Formula & Symmetry & System & Functional & Remark & Result \\
\hline
Ti2CuAg & P4/mmm & - & GGA-PBE & doubtful & Fermi velocity averaged over the Fermi surface 2.973 10⁵ m/s \\
hcp Mg & P6$_{3}$/mmc & +1.5% biaxial strain in the (10-10) plane & GGA-PBEsol & doubtful & Fermi velocity averaged over the Fermi surface 9.403 10⁵ m/s; ΔE vs. the undeformed cell 0.611 meV atom⁻¹ \\